Computed values

stibnite-type BiSbSe$_{3}$, Ni at the Sb position, growth conditions giving the lowest defect formation energy
functional: r2SCAN+rVV10 with HSE06 band edges
formation energy ΔE$_{f}$ with the Fermi level at the center of the bandgap: 1.09 eV

InGa$_{7}$N$_{8}$ in Cm, No. 8, Tm at the In position, atomic chemical potentials pinned by the products of host decomposition
functional: r2SCAN with HSE06 band edges
formation energy ΔE$_{f}$ with the Fermi level at the center of the bandgap: 1.08 eV

Bi$_{25}$GaO$_{39}$ in P1, No. 1, Ni at the Ga position, growth conditions giving the lowest defect formation energy
functional: r2SCAN with HSE06 band edges
formation energy ΔE$_{f}$ with the Fermi level at the center of the bandgap: 0.94 eV

Rb$_{2}$Sb$_{2}$Se$_{3}$S in P1, No. 1, Se-site vacancy, 1a site (0.93, 0.46, 0.93), most favorable growth conditions for the defect
functional: r2SCAN+rVV10 with HSE06 band edges
remark: further charges may be stable
formation energy ΔE$_{f}$ with the Fermi level at the center of the bandgap: 0.94 eV

yttrium orthovanadate in I4$_{1}$/amd, No. 141, Mg at the Y position, growth conditions giving the lowest defect formation energy
functional: r2SCAN with HSE06 band edges
formation energy ΔE$_{f}$ with the Fermi level at the center of the bandgap: 1.50 eV

ScSb$_{3}$Te$_{6}$ in R$\bar{3}$m, No. 166, F at the Te position, Wyckoff 9e, fractional coordinates (0.5, 0, 0), defect formation energy minimized over allowed chemical potentials
functional: r2SCAN+rVV10 with HSE06 band edges
formation energy ΔE$_{f}$ with the Fermi level at the center of the bandgap: 1.81 eV

BiTaO4 in Pnna, Sn on Bi's site, in the growth that favours it most
functional: r2SCAN with HSE06 band edges
remark: further charges may be stable
formation energy ΔE$_{f}$ with the Fermi level at the center of the bandgap: 1.05 eV

CsAgHfTe$_{3}$ in P2$_{1}$/m, No. 11, interstitial Te, growth conditions giving the lowest defect formation energy
functional: r2SCAN+rVV10 with HSE06 band edges
remark: further charges may be stable
formation energy ΔE$_{f}$ with the Fermi level at the center of the bandgap: 0.98 eV

palladium selenate in C2/c, No. 15, Nd at the Pd position, atomic chemical potentials pinned by the products of host decomposition
functional: r2SCAN with HSE06 band edges
formation energy ΔE$_{f}$ with the Fermi level at the center of the bandgap: 1.04 eV

As$_{2}$Se$_{2}$S in C2/m, No. 12, Sn at the As position, Wyckoff 4i, x = 0.11, y = 0, z = 0.42, growth conditions giving the defect its lowest formation energy
functional: r2SCAN+rVV10 with HSE06 band edges
formation energy ΔE$_{f}$ with the Fermi level at the center of the bandgap: 0.32 eV

Cd(CH$_{4}$N$_{2}$S)$_{2}$(SCN)$_{2}$·2H$_{2}$O in P$\bar{1}$, No. 2, H-site vacancy, 2i site, fractional coordinates 0.07, 0.38, 0.34, in equilibrium with the competing phases the host would decompose into
functional: r2SCAN+rVV10 with HSE06 band edges
remark: further charges may be stable
formation energy ΔE$_{f}$ with the Fermi level at the center of the bandgap: 1.17 eV

strontium metasilicate in Pm$\bar{3}$m, No. 221, Al at the Si position, growth conditions giving the lowest defect formation energy
functional: r2SCAN with HSE06 band edges
remark: further charges may be stable
formation energy ΔE$_{f}$ with the Fermi level at the center of the bandgap: -1.49 eV